Calculated properties

DFT-r2SCAN run on UCoSb in F4̄3m, cubic (remark: doubtful) finished: cell volume (Z = 4) = 253.3 Å³
GFN1-xTB (tight binding) run on SbB₅N₆ in P3m1, trigonal finished: cell volume (12 atoms) = 88.84 Å³, volume per atom = 7.404 Å³
DFT-r2SCAN run on NaTh₂S₃ in P3̄m1, trigonal finished: cell volume (6 atoms) = 142.9 Å³, volume per atom = 23.82 Å³
r2SCAN+rVV10 run on InBNP in C2/m, monoclinic finished: cell volume = 246.1 Å³, number of formula units Z = 4